Task: estimate the r2SCAN meta-GGA result for a hexagonal Be2Hf(11-20) slab [P6/mmm] (9.4 Å thin film).
Answer: E_surf 2.75 J/m2

Q: What does r2SCAN meta-GGA give for an orthorhombic Ba5Ga6O14(221) slab [Cmc21] (remark: perhaps lowered by a distortion)?
A: The E_surf is 0.86 J/m2.

Task: estimate the r2SCAN+rVV10 result for a trigonal ordered CdTe0.2Se0.8(11-21) slab [P3m1].
Answer: E_surf 0.45 J/m2

Task: estimate the r2SCAN meta-GGA result for a trigonal NbZr2(0001) slab [P-3m1].
Answer: E_surf 1.60 J/m2

Task: estimate the r2SCAN+rVV10 result for the (100) surface of tetragonal CsN3 [I4/mcm].
Answer: E_surf 0.26 J/m2

Task: estimate the r2SCAN+rVV10 result for a hexagonal Bi2Se3(0001) slab [P63mc].
Answer: E_surf 0.15 J/m2

Task: estimate the r2SCAN+rVV10 result for the (210) surface of CdSnAs2 [Pna21].
Answer: E_surf 0.65 J/m2

Task: estimate the r2SCAN meta-GGA result for a β-BMn(210) slab.
Answer: E_surf 2.48 J/m2

Q: What does r2SCAN meta-GGA give for a tetragonal Cu2Si2Y(112) slab [I4/mmm]?
A: The E_surf is 1.54 J/m2.

Q: What does r2SCAN meta-GGA give for a rhombohedral Al3Cr2Dy2Fe12(10-10) slab [R-3m]?
A: The E_surf is 1.89 J/m2.

Task: estimate the r2SCAN meta-GGA result for an orthorhombic Al2Ir2NiZnZr3(010) slab [Amm2] (12.2 Å thin film).
Answer: E_surf 2.30 J/m2

Task: estimate the r2SCAN meta-GGA result for a cubic CdPdSb(110) slab [F-43m].
Answer: E_surf 0.79 J/m2

Q: What does r2SCAN meta-GGA give for the (110) surface of Ti5Os8Ge3 [Pm-3m] (remark: may be polar)?
A: The E_surf is 2.69 J/m2.

Q: What does DFT (PBEsol) give for a monoclinic As4Co3CrZr4(001) slab [Pm]?
A: The E_surf is 2.07 J/m2.

Task: estimate the HSE06 hybrid DFT result for an orthorhombic Ag2GaSnSr(010) slab [Imm2] (6.7 Å thin film) (remark: doubtful: it includes the strain energy of another functional's geometry).
Answer: E_surf 0.72 J/m2

Q: What does DFT (PBEsol) give for an orthorhombic CdLaNbO7Ti(010) slab [Imma]?
A: The E_surf is 1.03 J/m2.

Task: estimate the r2SCAN+U result for a monoclinic Ba2FeO4(011) slab [P21/c] (terminated by O over BaO2).
Answer: E_surf 0.66 J/m2

Task: estimate the r2SCAN meta-GGA result for a hexagonal B2Ir3La(10-11) slab [P6/mmm] (terminated by half a plane of Ir over B).
Answer: E_surf 1.50 J/m2

Q: What does MS-B86bl give for a tetragonal Ag5MgSr(100) slab [I-4m2] (3.6 Å thin film) (remark: doubtful: it includes the strain energy of another functional's geometry)?
A: The E_surf is 0.84 J/m2.

Task: estimate the r2SCAN+rVV10 result for a monoclinic Ga7Pt4Y3(100) slab [C2/m].
Answer: E_surf 1.52 J/m2

Q: What does r2SCAN meta-GGA give for a hexagonal AlLa3MgS7(10-10) slab [P63] (terminated by S over S and La)?
A: The E_surf is 0.82 J/m2.

Q: What does r2SCAN meta-GGA give for an orthorhombic Ir3Os3Re(101) slab [Pbcm]?
A: The E_surf is 3.25 J/m2.

Task: estimate the r2SCAN meta-GGA result for an orthorhombic AgMg15O48Si16(010) slab [Cmm2].
Answer: E_surf 0.82 J/m2

Q: What does r2SCAN+rVV10 give for a luzonite-type In0.75Ga0.25As(100) slab [P-43m] (terminated by half a plane of In over 2 As)?
A: The E_surf is 0.92 J/m2.